1. Li₂CePuSe₄ in P2/m, no. 10: r2SCAN atomic volume 25.0 Å3/atom
2. ZrFeAl in Imma, no. 74: r2SCAN real part of the relative permittivity at 633 nm -1.3, imaginary part of the dielectric function at 633 nm 21